1. rhombohedral In5Pt3 (R-3m, no. 166): r2SCAN meta-GGA conventional cell volume (hexagonal axes) 1001 Å³, number of atoms in the cell 48, volume per atom 20.85 Å³
2. orthorhombic Cu3Fe5Gd2Li2 (Pmmm, no. 47): PBE+U volume of the unit cell (12 atoms) 181.3 Å³, volume per atom 15.11 Å³
3. Y2Pd2Pb (P4/mbm): DFT (PBE) unit cell volume 228.7 Å³, number of atoms in the cell 10
4. monoclinic MoWTe4 (Pm, no. 6): PBE+D3(BJ) conventional cell volume 294.1 Å³, number of formula units Z 2, volume per atom 24.51 Å³
5. tetragonal AlBa2O4 (I4/mmm, no. 139): PET-OMAD-S (machine-learned potential) unit cell volume 202.3 Å³, number of formula units Z 2
6. monoclinic PtHf2Se4Te2 (Cm, no. 8): r²SCAN+D3(BJ) unit cell volume (Z = 2) 469.4 Å³
7. MgZrPd2 (P4/mmm): r2SCAN meta-GGA unit-cell volume (4 atoms) 69.92 Å³
8. Sc2CoAl3 (P63/mmc): DFT (PBE) unit cell volume (12 atoms) 200.5 Å³, volume per atom 16.71 Å³
9. rhombohedral AlPt2Ba2 (R-3m, no. 166): PET-OMat-S (machine-learned potential) conventional cell volume (hexagonal axes, Z = 3) 503.2 Å³
10. RbBrF (I4/mmm): DFT (PBEsol) unit-cell volume 314.6 Å³, number of formula units Z 4
11. Fe5Al3O12 (P1): r2SCAN meta-GGA unit cell volume 190.0 Å³, number of formula units Z 1
12. orthorhombic Al2AgNi (Imm2, no. 44): DFT-LDA conventional cell volume 109.3 Å³, number of atoms in the cell 8, volume per atom 13.66 Å³
13. cubic Bi (elemental bismuth) (Im-3m, no. 229): rSCAN unit cell volume (2 atoms) 62.18 Å³
14. B19 PtV: r2SCAN meta-GGA cell volume V 56.21 Å³, number of formula units Z 2, volume per atom 14.05 Å³
15. vacancy-ordered double perovskite Cs2SnBr6 (Fm-3m): r2SCAN meta-GGA unit-cell volume 1326 Å³, number of atoms in the cell 36
16. trigonal AlGa3In2N6 (P3m1, no. 156): DFT (PBE) volume of the unit cell (12 atoms) 155.6 Å³
17. Mg2Zn3Te5 (Imm2): MACE-MPA-0 (machine-learned potential) unit-cell volume 634.3 Å³, number of atoms in the cell 20, volume per atom 31.72 Å³
18. rhombohedral Cd5Mg3Se2Te6 (R3m, no. 160): DFT-LDA cell volume (hexagonal axes, 48 atoms) 1491 Å³, volume per atom 31.06 Å³
19. CuGaMoO5 (Pc): r2SCAN meta-GGA unit cell volume 216.6 Å³, number of atoms in the cell 16, volume per atom 13.54 Å³
20. Ni16Ge15Sb (Pm): r2SCAN meta-GGA unit cell volume 433.9 Å³, number of atoms in the cell 32
21. rhombohedral ZnCdTe2 (R-3m, no. 166): DFT (PBEsol) volume of the unit cell (hexagonal axes) 297.9 Å³, number of formula units Z 3
22. trigonal Na2KCl3 (P-3m1, no. 164): PET-OMAD-S (machine-learned potential) cell volume 147.8 Å³, number of formula units Z 1, volume per atom 24.63 Å³
23. monoclinic aluminum orthoniobate (C2/m, no. 12): MACE-MPA-0 (machine-learned potential) volume of the conventional unit cell (24 atoms) 295.4 Å³
24. triclinic Hg2Ag2SiSe3S2 (P1, no. 1): DFT-LDA volume of the unit cell (Z = 1) 234.4 Å³